Simulation summary

[r2SCAN meta-GGA] Mg4CoSn (Immm): shear modulus = 19.5 GPa, Young's modulus = 51.8 GPa, Poisson ratio = 0.33, density = 3.70 g/cm³, hydrostatic bulk modulus = 48.9 GPa, universal anisotropy index = 4.4
[r2SCAN meta-GGA] Co9S8 (Fm-3m): shear modulus = 72.1 GPa, Young's modulus = 179 GPa, Poisson ratio = 0.24, density = 5.68 g/cm³, hydrostatic bulk modulus = 116 GPa, universal anisotropy index = 0.03; vs measured: density = 5.321 g/cm³ (pycnometry)
[r2SCAN+rVV10] C10H6Ag2N10O6 (C2/c): shear modulus = 7.7 GPa, Young's modulus = 21.1 GPa, Poisson ratio = 0.37, density = 2.59 g/cm³, hydrostatic bulk modulus = 25.7 GPa, universal anisotropy index = 3.0
[r2SCAN meta-GGA] Ti4AlCO2 (P63/mmc): shear modulus = 123 GPa, Young's modulus = 305 GPa